Calculated properties

HfNbTa2Ge2 (space group Cmcm) was studied in r2SCAN, where its longest distance from Hf to its first shell of neighbours equals 2.769 Å.